DFT-r2SCAN predicts that MnMoWV (F-43m) has a cell volume (Z = 4) of 221.6 Å³.
DFT-r2SCAN predicts that scheelite-type ZnSrF<sub>4</sub> has a unit cell volume (Z = 4) of 345.5 Å³.
DFT-PBEsol predicts that BiIn<sub>2</sub>S<sub>4</sub> (Imma) has a cell volume V of 711.4 Å³ and a number of atoms in the cell of 28.
DFT-PBEsol predicts that Mg<sub>6</sub>LiN<sub>4</sub> (P-43m) has a cell volume of 134.6 Å³ and a number of atoms in the cell of 11.
DFT (LDA) gives Tl3ClBr2 (Immm) a unit-cell volume (Z = 2) of 382.0 Å³.
r²SCAN+rVV10 predicts that RuSnAu<sub>7</sub>Sb<sub>7</sub>F<sub>48</sub> (P1) has a unit cell volume (64 atoms) of 924.8 Å³.
DFT-PBEsol predicts that ZrSCl (Pmmn) has a conventional cell volume (Z = 2) of 136.6 Å³ and a volume per atom of 22.76 Å³.
DFT-r2SCAN gives Nb<sub>4</sub>TaN<sub>5</sub> (C2/m) a volume of the unit cell (20 atoms) of 216.7 Å³.
DFT-r2SCAN gives Ni<sub>3</sub>Mg (I4/mmm) a unit-cell volume (Z = 2) of 94.48 Å³ and a volume per atom of 11.81 Å³.
PBE+U predicts that Mg2CrNO6 (Cmcm) has a volume of the conventional unit cell (Z = 4) of 462.0 Å³ and a volume per atom of 11.55 Å³.
LAK gives PtZr<sub>6</sub>Sb<sub>2</sub> (P-62m) a unit cell volume (Z = 1) of 205.3 Å³.
MACE-MPA-0 (machine-learned potential) gives In<sub>2</sub>Sc (P6/mmm) a unit-cell volume of 69.93 Å³, a number of atoms in the cell of 3 and a volume per atom of 23.31 Å³.
r²SCAN+rVV10 predicts that AlGaTeS (P3m1) has a unit-cell volume of 104.4 Å³ and a number of formula units Z of 1.
DFT-HSE06 predicts that AlLaBaO<sub>4</sub> (Pnma) has a unit cell volume (Z = 4) of 380.2 Å³ and a volume per atom of 13.58 Å³.
DFT-PBEsol predicts that SnPtO<sub>2</sub> (R-3m) has a cell volume V (hexagonal axes, Z = 3) of 173.9 Å³.
r²SCANh gives cubic In<sub>2</sub>Ge<sub>2</sub>O<sub>7</sub> a unit cell volume of 912.6 Å³, a number of formula units Z of 8 and a volume per atom of 10.37 Å³.
DFT-r2SCAN predicts that PtY<sub>7</sub>S<sub>5</sub> (Cmcm) has a volume of the conventional unit cell (52 atoms) of 1172 Å³ and a volume per atom of 22.54 Å³.
DFT-r2SCAN gives Heusler SnTiRu<sub>2</sub> a cell volume V (16 atoms) of 244.3 Å³.
SCAN predicts that TiMgF<sub>6</sub> (Fm-3m) has a unit cell volume (Z = 4) of 447.7 Å³.
optB88-vdW predicts that B2 RuGa has a cell volume V (Z = 1) of 28.06 Å³.
r²SCAN+rVV10+SOC gives PbBaBr<sub>4</sub> (P-1) a volume of the conventional unit cell of 228.2 Å³, a number of atoms in the cell of 6 and a volume per atom of 38.03 Å³.
r²SCAN+rVV10 gives rhombohedral KNbO3 (R3m) a unit cell volume (hexagonal axes, Z = 3) of 193.1 Å³ and a volume per atom of 12.87 Å³.
rev-vdW-DF2 predicts that Sn<sub>2</sub>Ge<sub>2</sub>SSe<sub>3</sub> (Pm) has a unit-cell volume of 199.4 Å³ and a number of formula units Z of 1.
DFT-r2SCAN gives Al<sub>2</sub>ZnAu<sub>4</sub>Cu (R-3m) a unit cell volume (hexagonal axes, 24 atoms) of 370.6 Å³.
DFT-PBEsol gives wurtzite MnSe (remark: not the ground state) a cell volume of 99.36 Å³ and a number of atoms in the cell of 4.
r²SCAN+rVV10 gives ScRbCs<sub>2</sub>Br<sub>6</sub> (Pmmn) a volume of the conventional unit cell of 796.4 Å³, a number of atoms in the cell of 20 and a volume per atom of 39.82 Å³.
DFT-PBEsol gives HgHf<sub>2</sub> (I4/mmm) a conventional cell volume of 125.6 Å³, a number of atoms in the cell of 6 and a volume per atom of 20.94 Å³.
DFT-PBE gives Ti<sub>3</sub>ZrN<sub>4</sub> (Pm-3m) a cell volume (8 atoms) of 83.35 Å³ and a volume per atom of 10.42 Å³.
DFT-HSE06 predicts that Cu2ZnSiS4 (Pmn21) has a cell volume (Z = 2) of 293.3 Å³ and a volume per atom of 18.33 Å³.
AM05 gives PdNiGe (P-62m) a unit cell volume of 118.7 Å³ and a number of atoms in the cell of 9.
DFT-r2SCAN predicts that FeCo3Ni3 (R3) has a cell volume V (hexagonal axes, 21 atoms) of 226.0 Å³.
MACE-MPA-0+D3(BJ) (machine-learned potential) predicts that HgAg<sub>4</sub>Ge<sub>2</sub>Te<sub>7</sub> (Cc) has a volume of the unit cell (56 atoms) of 1742 Å³.